Computed values

Compound, Space group, Method, Magnetic moment [μB per atom]
WFeB2, Pnma, r2SCAN meta-GGA, 0.00